1. RbCu2VS4 [Ama2], Rb vacancy, in the growth that favours it most: r²SCAN with HSE06 band edges (remark: further charges may be stable) E_form (E_F at midgap) 0.21 eV
2. ScBiTe3 [R3m], v_Te defect, lattice site 3a (0 0 0.82), growth environment most favourable for its incorporation: r²SCAN+rVV10 with HSE06 band edges (remark: further charges may be stable) E_form (E_F at midgap) 2.76 eV